First-principles data

## HfIr2Pt (space group #123)
r2SCAN results
unit cell volume (4 atoms): 61.80 Å³